First-principles data

Crystal	Space group	Case	Theory	Remark	Energy of the lowest plasmon for the best-conducting or the mean polarisation [eV]
alpha2-Ti3Al	-	wavelength: 633, thickness: 10	PBEsol, for the best-conducting or the mean polarisation	above a zero of ε1 at 1.59 eV that is too damped to count	16.05
Mg8Cu8GaSn7	F-43m, #216	-	r2SCAN, for the best-conducting or the mean polarisation	-	2.12
Ti2TaC3	Pnma, #62	-	r2SCAN, for the best-conducting or the mean polarisation	above a zero of ε1 at 1.42 eV that is too damped to count	23.35
Ho8Bi3O8Te	P-3m1, #164	-	r2SCAN, for the best-conducting or the mean polarisation	above a zero of ε1 at 1.28 eV that is too damped to count	14.72
Ni5Zn2Sb	Cmmm	-	r2SCAN, for the best-conducting or the mean polarisation	above a zero of ε1 at 2.70 eV that is too damped to count	16.70
LiCuMn5Te8	P3m1, #156	wavelength: 633, thickness: 10	r2SCAN, for the best-conducting or the mean polarisation	above a zero of ε1 at 1.58 eV that is too damped to count	16.14